- LaSbSc2O6 [R32]: r2SCAN unit-cell volume (hexagonal axes, Z = 3) 393.7 Å³
- Sn2GeSiO8 [Cmm2]: rigid-ion Morse (force field) unit-cell volume 248.4 Å³, number of atoms in the cell 24
- Ca5Bi3 [P63/mcm]: r2SCAN+rVV10 unit-cell volume 512.2 Å³, number of formula units Z 2
- AgI3 [R-3m]: AM05 unit-cell volume (hexagonal axes) 469.4 Å³, number of atoms in the cell 12
- Ruddlesden-Popper barium orthostannate: PBEsol unit-cell volume (14 atoms) 227.0 Å³
- In2AsPS6 [Imm2]: PBEsol unit-cell volume 465.2 Å³, number of formula units Z 2
- ScAlWO6 [P-31c]: PBEsol unit-cell volume 192.3 Å³, number of formula units Z 2
- SnO2 [P6222]: SevenNet-0 (machine-learned potential) unit-cell volume (Z = 3) 210.5 Å³
- Ni2TiZr2Si3 [Cmc21]: PBEsol unit-cell volume 468.8 Å³, number of atoms in the cell 32
- titanium pyroarsenate [C2/c]: HSE06 unit-cell volume 506.8 Å³, number of atoms in the cell 40
- Nb2TaLiN4 [Pbcn]: r2SCAN unit-cell volume (Z = 4) 323.8 Å³
- GdTl3Br6 [P21/c]: r2SCAN+rVV10 unit-cell volume 695.2 Å³, number of atoms in the cell 20
- AgNbAs2O8 [P-3m1]: r2SCAN unit-cell volume (Z = 1) 166.9 Å³
- cesium carbonate [P21/c]: PET-OMat (a learned potential that was trained on PBE), at its own relaxed structure and not DFT's unit-cell volume (24 atoms) 544.8 Å³, volume per atom 22.70 Å³
- In3AlSb2As2 [Cmm2]: PBE unit-cell volume 496.8 Å³, number of formula units Z 2
- AlPt5Si [P4/mmm]: PET-OMat-S (machine-learned potential) unit-cell volume (7 atoms) 107.8 Å³, volume per atom 15.40 Å³
- GaZnAu4Sc2 [R-3m]: r2SCAN unit-cell volume (hexagonal axes, 24 atoms) 421.4 Å³
- InY3O [Pm-3m]: MS2 unit-cell volume 107.5 Å³, number of formula units Z 1
- Ga2Cd2Se5 [R3m]: r2SCAN+rVV10 unit-cell volume (hexagonal axes, 27 atoms) 679.6 Å³, volume per atom 25.17 Å³
- HgCdSSe [P3m1]: PBEsol+D3(BJ) unit-cell volume 106.2 Å³, number of atoms in the cell 4, volume per atom 26.54 Å³
- Ge2BiSbTe5 [Cm]: PBEsol unit-cell volume 548.5 Å³, number of formula units Z 2
- TiZr3P2S4 [Pm]: rev-vdW-DF2 unit-cell volume (10 atoms) 198.5 Å³
- corundum-type indium oxide: r2SCAN unit-cell volume (hexagonal axes, Z = 6) 382.5 Å³
- Mg3Rb2SiAs4 [C222]: r2SCAN unit-cell volume 543.8 Å³, number of formula units Z 2